First-principles data

formula & space group & system & functional & remark & result \\
\hline
AlCrS$_{3}$ & Cmc2$_{1}$, no. 36 & T = 300 K & r2SCAN+rVV10 & - & phonon thermal conductivity 22 W/m·K; k$_{L}$ (no isotope scattering) 23 W/m·K; κ$_{L}$ at 100 nm grain size 11 W/m·K; thermal diffusivity of the lattice 12 mm²/s; ρc_v 1.83 MJ/(m³ K); heat-capacity-weighted phonon–phonon linewidth in per cent of frequency 0.56 \\
Y$_{5}$Cu$_{3}$ & P4/mmm, no. 123 & - & r2SCAN & - & absorptive part of the interband relative permittivity at 3 eV 6.2; absorptive part of the interband relative permittivity at 5 eV 6.9 \\
AgAl5Te8 & P-42m & - & r2SCAN+rVV10 & - & basal-plane hole effective mass 0.52 m0; hole effective mass along the c axis 26 m0 \\
BaGaSnH & P3m1 & Si on Ga's site, in equilibrium with the phases into which the crystal would decompose & r2SCAN with HSE06 band edges & - & energy of defect formation with the Fermi level at the gap centre 0.60 eV \\
KU$_{2}$S$_{6}$ & Immm, no. 71 & - & HSE06 & doubtful: the k-mesh, or the interpolation on it, may be too coarse & magnetic moment per atom 0.38 μB/atom \\
ZnGaSnSb$_{3}$ & Imm2, no. 44 & Sb$_{Sn}^{0}$, 30-atom cell, μ$_{i}$ = μ$_{i}$(pure element) & SevenNet-l3i5 (machine-learned potential) & - & formation energy E$_{f}$ 0.63 eV \\
Sc$_{4}$Ni$_{2}$PdAg & R$\bar{3}$m, no. 166 & - & r2SCAN & - & Sc 3d electron count per atom (filled states) 1.9; normalized first moment of the occupied Sc 3d projected density of states about E$_{F}$ -2.10 eV; Ni 3d electron count per atom (filled states) 8.9; normalized first moment of the occupied Ni 3d projected density of states about E$_{F}$ -1.91 eV; Pd 4d electron count per atom (filled states) 9.3; normalized first moment of the occupied Pd 4d projected density of states about E$_{F}$ -3.97 eV \\
NaMn(SeO4)2 & C2/m & - & r2SCAN & - & hole effective mass m$_{h}$* at 12° from [001] 20 m0; m$_{h}$* along b 35 m0 \\